Simulation summary

Task: estimate the DFT-r2SCAN result for monoclinic MoNb10 (C2/m).
Answer: states at the Fermi level 1.22 per eV per atom

Task: estimate the DFT-r2SCAN result for a (010) slab of scotlandite (PbSO3) (10.6 Å thick).
Answer: mean distance to the nearest neighbour 1.717 Å, distance between the film's outermost nuclei 10.30 Å and shortest distance between two atoms 1.489 Å

Task: estimate the DFT-r2SCAN result for Na3CeMn2Se6 (C2/m).
Answer: magnetisation 0.37 T and spin polarisation at Fermi level 100 %

Task: estimate the r²SCAN+rVV10 with HSE06 band edges result for F_Se in orthorhombic Al2SrSe4 (Cccm) (Wyckoff position 8l (0.24, 0.92, 0), growth limit with the lowest defect formation energy).
Answer: formation energy with Fermi level in mid gap 1.50 eV

Task: estimate the DFT-PBEsol result for orthorhombic InCu3PbS4 (Ama2).
Answer: electron effective mass 0.41 electron masses

Task: estimate the LAK result for L12-ordered Pt3Cr (+1.5% biaxial (001) strain at constant perpendicular cell length).
Answer: density of states within about 0.2 eV of the Fermi level 1.382 states/eV per atom, spin polarisation near the Fermi level 47.91 %, largest spin moment on one atom 3.322 μB, energy relative to the unstrained cell 8.379 meV/atom and mean in-plane stress, positive in tension 5.682 GPa
Measurements on unstrained Pt3Cr (Pm-3m) find an ordered moment of 2.22 μB (for Cr, 300 K, ordered alloy).

Task: estimate the DFT-r2SCAN result for Y2NiAu (P21/m).
Answer: plasma frequency 3.91 eV, rms Fermi velocity 4.63 ×10⁵ m/s, resistivity times mean free path 16.0 ×10⁻¹⁶ Ω m², lowest plasma frequency 2.97 eV, highest plasma frequency 4.50 eV and resistivity times mean free path along best axis 12.4 ×10⁻¹⁶ Ω m²

Q: What does r²SCAN + spin-orbit coupling give for monoclinic PaSbSe4 (C2/m)?
A: The valence spin splitting is 0.00 meV, the valence spin splitting coefficient α is 0.00 eV Å, the conduction spin splitting is 0.00 meV and the conduction spin splitting coefficient α is 0.00 eV Å.

Q: What does r²SCAN+rVV10 give for C15H13Br2ClN2O3 (P-1)?
A: The energy above hull is 316 meV/atom, the cohesive energy is 4.85 eV/atom and the density is 1.96 g/cm³.

Task: estimate the r²SCAN+rVV10 result for the (010) surface of C2H2AgClN2S2 (P212121) (ending in H over S, N and C).
Answer: filled surface states above valence top 0.31 eV, empty surface states below conduction bottom 0.21 eV and tensile surface stress averaged over directions -0.2 N/m

Q: What does r²SCAN+U give for trigonal Fe4SrBaO8 (P-31m)?
A: The field gradient Vzz (Ba) is -4.05 ×10²¹ V/m², the field gradient's asymmetry (Ba) is 0.00, the quadrupole coupling size (Ba) is 23.1 MHz, the highest NQR line (Ba) is 11.6 MHz, the field gradient Vzz (Sr) is -7.92 ×10²¹ V/m² and the field gradient's asymmetry (Sr) is 0.00.

Q: What does AMSET without the carriers' screening of phonons (r²SCAN's bands fitted to HSE06's, with spin-orbit coupling) give for K2WO4 (C2/m)?
A: The share of polar phonons in the pure crystal's scattering of holes at 900 K is 98 %, the ratio of the best axis's peak power factor with holes at 900 K by AMSET to the worst axis's at that doping is 1.7, the peak power factor with holes at 900 K by AMSET along the best axis is 0.3 μW/(cm K²), the conductivity with 10¹⁹ holes per cm³ at 900 K by AMSET is 0.00 S/cm and the mobility with 10¹⁹ holes per cm³ at 900 K by AMSET is 0.0 cm²/(V s).

Q: What does DFT-r2SCAN give for cubic PtLi2H6 (Fm-3m) (+3.6% biaxial (001) strain at constant perpendicular cell length)?
A: The energy relative to the unstrained cell is 5.011 meV/atom and the mean in-plane stress, positive in tension is 2.473 GPa.

Q: What does HSE06 + spin-orbit coupling give for the interface of Cd0.25Mg0.75S0.625Se0.375 with InxGa1−xAs (x = 0.5), strained to InP (110) (remark: this method failed a lab check: barrier for electrons)?
A: The electron barrier from the first layer into the second is -0.661 eV.

Q: What does DFT-r2SCAN give for willemite-type Zn2GeO4?
A: The electron Frohlich coupling is 1.59, the electron polaron binding is 90 meV, the electron polaron mass is 0.41 m_e, the hole Frohlich coupling is 6.56 and the mean longitudinal polar phonon is 56 meV.

Q: What does DFT-r2SCAN give for K3Zn2HF6 (I4/mmm)?
A: The density is 3.53 g/cm³, the energy above competing phases is 28 meV/atom and the cohesive energy is 3.58 eV/atom.

Task: estimate the r²SCAN+rVV10 result for Cs2KAsCl6 (Fm-3m).
Answer: energy above hull 32 meV/atom, cohesive energy 3.13 eV/atom and density 3.11 g/cm³

Task: estimate the r²SCAN+rVV10 result for the Ti-terminated Ti3AlC2(0001) (312 MAX structure)/Cr(110) interface.
Answer: work of separation 4.22 J/m², work of adhesion (at most twice the metal's surface energy) 4.22 J/m² and spacing 2.44 Å

Task: estimate the DFT-PBEsol result for tetragonal Al3Mo2 (I4/mmm) (biaxial ε_∥ = -2.4%, (001) plane) (remark: doubtful).
Answer: energy relative to the unstrained cell 11.91 meV/atom

Q: What does DFT-r2SCAN give for AlV3S6 (P-1)?
A: The density is 3.49 g/cm³, the energy above competing phases is 75 meV/atom, the cohesive energy is 4.70 eV/atom and the states at Fermi level is 0.18 per eV per atom.

Task: estimate the DFT-HSE06 result for orthorhombic Sn3Ho2Pb3S12 (Pmc21) (remark: 4f levels left out).
Answer: calculated least direct gap 1.41 eV, calculated band gap with spin-orbit coupling 1.36 eV and calculated least direct gap with spin-orbit coupling 1.38 eV

Task: estimate the r²SCAN+rVV10 result for Ba6Sb3As (P21/c).
Answer: calculated least direct gap 1.10 eV and calculated band gap with spin-orbit coupling 1.04 eV

Q: What does DFT-r2SCAN give for L21 AlZnCu2?
A: The elastic constant (C11) is 158 GPa, the elastic constant (C12) is 127 GPa and the elastic constant (C44) is 115 GPa.

Q: What does a dielectric-dependent hybrid + spin-orbit coupling give for the interface of KTaxNb1−xO3 (x = 0.5) with SrSnO3, strained to LaScO3 (001) (remark: this method failed a lab check: barrier for electrons)?
A: The electron barrier from the first layer into the second is 0.450 eV.